Calculated properties

## orthorhombic Bi3GaS6 (Cmc21), Pb replacing Bi, 8b site (0.19, 0.4, 0.07), under growth conditions most favorable to the defect
r2SCAN+rVV10 with HSE06 band edges results
formation energy with Fermi level in mid gap: 0.44 eV

## orthorhombic RhPd4Pt3 (Pmm2)
r2SCAN results
remark: metallic, and in good metals electrons carry most of the heat
bulk over shear modulus: 2.97
longitudinal sound speed: 4.51 km/s
transverse sound speed: 2.17 km/s
mean sound speed: 2.44 km/s
Debye temperature: 295 K
minimum lattice thermal conductivity: 0.81 W/(m K)

## tetragonal Sr3Sn2O5S2 (I4/mmm)
r2SCAN+rVV10 results
bulk modulus: 100 GPa

## hexagonal Nb5Si4 (P63/mcm)
r2SCAN results
remark: metallic, and in good metals electrons carry most of the heat
bulk over shear modulus: 1.89
longitudinal sound speed: 7.00 km/s
transverse sound speed: 3.90 km/s
mean sound speed: 4.34 km/s
Debye temperature: 516 K
minimum lattice thermal conductivity: 1.3 W/(m K)

## alpha-SrSiO3 (C2/c), holes
r2SCAN with spin–orbit coupling results
remark: The holes are so heavy that they may hop rather than move in bands, which the calculation assumes
Seebeck coefficient at 600 K (doping 1e+18 per cm³): 811 μV/K
Seebeck coefficient at 600 K (doping 1e+19 per cm³): 613 μV/K
Seebeck coefficient at 600 K (doping 1e+20 per cm³): 415 μV/K
Seebeck coefficient at 600 K (doping 1e+21 per cm³): 216 μV/K

## orthorhombic Cs4MnFe3O8 (P21212)
HSE06 results
largest atomic moment: 3.73 μB
magnetisation: 0.00 T
lead of parallel spins over the best other order: -241 meV per magnetic atom

## rhombohedral Ra2LaWO6 (R-3m)
r2SCAN+U shifted to the HSE06 gap results
calculated onset above band gap: 0.34 eV
onset of direct absorption at 10 per μm: 1.27 eV
direct absorption at 589 nm: 1.2 per μm
efficiency of an ideal solar cell 0.5 μm thick by direct absorption: 16.7 %

## orthorhombic copper(I) dicyanamide (Cmcm), n-type conduction
r2SCAN with spin–orbit coupling results
highest power factor over relaxation time (with a coefficient of at least 100 microvolt per K, 600 K): 22 ×10¹⁰ W/(m K² s)

## monoclinic Na4CaSi2Te6 (C2)
r2SCAN+rVV10 results
nearest neighbours (Si–Si): 2.34 Å
nearest neighbours (Si–Te): 2.51 Å
nearest neighbours (Na–Te): 3.17 Å
nearest neighbours (Ca–Te): 3.18 Å

## rhombohedral Cr2Se3 (R-3), (0001) surface, ending in half a plane of Cr over 3 Se
r2SCAN results
surface energy: 0.62 J/m²

## tetragonal Cd4ZnSeTe4 (I-4m2)
Stillinger-Weber (force field) results
shear modulus (Hill average): 21.51 GPa
Young's modulus (Hill average): 55.92 GPa
elastic constant C11: 79.61 GPa
elastic constant C12: 26.52 GPa
elastic constant C13: 34.64 GPa
elastic constant C33: 68.68 GPa

## monoclinic Cu2CdSiSe3S (Cm), Si monovacancy
r2SCAN with HSE06 band edges results
remark: further charges may be stable
unpaired electrons (charge +2): 0.00
unpaired electrons (charge +1): 1
unpaired electrons (charge 0): 0.00
unpaired electrons (charge -2): 2
unpaired electrons (charge -3): 1